Formula & Symmetry & System & Functional & Result \\
\hline
Ni3Sn-type Mn₃Sn & - & T = 600 K & r²SCAN & cubic anharmonicity of the forces at classical thermal amplitudes as a percentage of the harmonic term 25; four-phonon scattering as a percentage of all scattering of heat-carrying phonons 17; off-diagonal contribution to lattice thermal conductivity in percent 10 \\
L12 PdCu₃ & Pm3̄m & T = 600 K & r²SCAN & cubic anharmonicity of the forces at classical thermal amplitudes as a percentage of the harmonic term 27; four-phonon scattering as a percentage of all scattering of heat-carrying phonons 19; off-diagonal contribution to lattice thermal conductivity in percent 8 \\
Zr₃AlN & Cmcm & T = 600 K & r²SCAN & cubic anharmonicity of the forces at classical thermal amplitudes as a percentage of the harmonic term 18; four-phonon scattering as a percentage of all scattering of heat-carrying phonons 6; off-diagonal contribution to lattice thermal conductivity in percent 2 \\
Ga₄SnO₇ & Pmn2₁ & T = 300 K & r²SCAN & cubic anharmonicity of the forces at classical thermal amplitudes as a percentage of the harmonic term 17; four-phonon scattering as a percentage of all scattering of heat-carrying phonons 19; off-diagonal contribution to lattice thermal conductivity in percent 8 \\
K₃FeO₃ & C2/m & T = 300 K & r²SCAN+U & cubic anharmonicity of the forces at classical thermal amplitudes as a percentage of the harmonic term 22; four-phonon scattering as a percentage of all scattering of heat-carrying phonons 17; off-diagonal contribution to lattice thermal conductivity in percent 30 \\
HgZnS2 & P-4m2 & at 300 K & r²SCAN & cubic anharmonicity of the forces at classical thermal amplitudes as a percentage of the harmonic term 23; four-phonon scattering as a percentage of all scattering of heat-carrying phonons 32; off-diagonal contribution to lattice thermal conductivity in percent 4 \\
MnVF₄ & Cmmm & T = 300 K & r²SCAN+U & cubic anharmonicity of the forces at classical thermal amplitudes as a percentage of the harmonic term 22; four-phonon scattering as a percentage of all scattering of heat-carrying phonons 14; off-diagonal contribution to lattice thermal conductivity in percent 3 \\
Y3GaO6 & Cmc21 & at 300 K & r²SCAN & cubic anharmonicity of the forces at classical thermal amplitudes as a percentage of the harmonic term 16; four-phonon scattering as a percentage of all scattering of heat-carrying phonons 5; off-diagonal contribution to lattice thermal conductivity in percent 8 \\
SrAlIO₆ & P3̄1c & T = 300 K & r²SCAN & cubic anharmonicity of the forces at classical thermal amplitudes as a percentage of the harmonic term 12; four-phonon scattering as a percentage of all scattering of heat-carrying phonons 4; off-diagonal contribution to lattice thermal conductivity in percent 3 \\
triclinic copper(II) tungstate & P1̄ & T = 600 K & r²SCAN & cubic anharmonicity of the forces at classical thermal amplitudes as a percentage of the harmonic term 20; four-phonon scattering as a percentage of all scattering of heat-carrying phonons 17; off-diagonal contribution to lattice thermal conductivity in percent 14 \\
KPr(SO₄)₂ & P1̄ & T = 600 K & r²SCAN & cubic anharmonicity of the forces at classical thermal amplitudes as a percentage of the harmonic term 19; four-phonon scattering as a percentage of all scattering of heat-carrying phonons 28; off-diagonal contribution to lattice thermal conductivity in percent 55 \\
YScS₃ & Pnma & T = 600 K & r²SCAN & cubic anharmonicity of the forces at classical thermal amplitudes as a percentage of the harmonic term 24; four-phonon scattering as a percentage of all scattering of heat-carrying phonons 25; off-diagonal contribution to lattice thermal conductivity in percent 35 \\
W₃MoSe₄S₄ & P3m1 & T = 600 K & r²SCAN+rVV10 & cubic anharmonicity of the forces at classical thermal amplitudes as a percentage of the harmonic term 17; four-phonon scattering as a percentage of all scattering of heat-carrying phonons 7; off-diagonal contribution to lattice thermal conductivity in percent 0.00 \\
SrCa₂O₃ & P3̄m1 & T = 600 K & r²SCAN & cubic anharmonicity of the forces at classical thermal amplitudes as a percentage of the harmonic term 21; four-phonon scattering as a percentage of all scattering of heat-carrying phonons 12; off-diagonal contribution to lattice thermal conductivity in percent 8 \\
CaSe2O5 & Pbcn & at 300 K & r²SCAN & cubic anharmonicity of the forces at classical thermal amplitudes as a percentage of the harmonic term 16 \\
Ba₃AlAs₃ & Cmce & T = 300 K & r²SCAN+rVV10 & cubic anharmonicity of the forces at classical thermal amplitudes as a percentage of the harmonic term 20; four-phonon scattering as a percentage of all scattering of heat-carrying phonons 5; off-diagonal contribution to lattice thermal conductivity in percent 15 \\
Gd2SnI2 & P-3m1 & at 300 K & r²SCAN+rVV10 & cubic anharmonicity of the forces at classical thermal amplitudes as a percentage of the harmonic term 21; four-phonon scattering as a percentage of all scattering of heat-carrying phonons 11; off-diagonal contribution to lattice thermal conductivity in percent 1 \\
Na₄HgAs₂ & R3̄m & T = 300 K & r²SCAN+rVV10 & cubic anharmonicity of the forces at classical thermal amplitudes as a percentage of the harmonic term 27; four-phonon scattering as a percentage of all scattering of heat-carrying phonons 13; off-diagonal contribution to lattice thermal conductivity in percent 6 \\
ordered MgSe₀.₅S₀.₅ & P4̄m2 & T = 300 K & r²SCAN & cubic anharmonicity of the forces at classical thermal amplitudes as a percentage of the harmonic term 21; four-phonon scattering as a percentage of all scattering of heat-carrying phonons 10; off-diagonal contribution to lattice thermal conductivity in percent 0.00 \\
PaOI₂ & R3m & T = 600 K & r²SCAN+rVV10 & cubic anharmonicity of the forces at classical thermal amplitudes as a percentage of the harmonic term 22; four-phonon scattering as a percentage of all scattering of heat-carrying phonons 16; off-diagonal contribution to lattice thermal conductivity in percent 2 \\
Yb₂FeS₄ thiospinel & - & T = 300 K & r²SCAN & cubic anharmonicity of the forces at classical thermal amplitudes as a percentage of the harmonic term 22; four-phonon scattering as a percentage of all scattering of heat-carrying phonons 8; off-diagonal contribution to lattice thermal conductivity in percent 2 \\
CaLaCoNbO₆ & Pc & T = 300 K & r²SCAN+U & cubic anharmonicity of the forces at classical thermal amplitudes as a percentage of the harmonic term 15; four-phonon scattering as a percentage of all scattering of heat-carrying phonons 6; off-diagonal contribution to lattice thermal conductivity in percent 18 \\
AuRhO₂ & P6₃/mmc & T = 600 K & r²SCAN & cubic anharmonicity of the forces at classical thermal amplitudes as a percentage of the harmonic term 20; four-phonon scattering as a percentage of all scattering of heat-carrying phonons 17; off-diagonal contribution to lattice thermal conductivity in percent 1 \\
alpha-dibismuth trimolybdenum dodecaoxide & - & T = 300 K & r²SCAN & cubic anharmonicity of the forces at classical thermal amplitudes as a percentage of the harmonic term 14; four-phonon scattering as a percentage of all scattering of heat-carrying phonons 17; off-diagonal contribution to lattice thermal conductivity in percent 59 \\